DFT results

Task: estimate the DFT (r2SCAN) result for Ag1 Na1 Rb2 Se4 Ti1 (space group C222, No. 21) (at p = 8 GPa).
Answer: longest distance from Se to its first shell of neighbours 2.608 Å and change in volume -21.38 %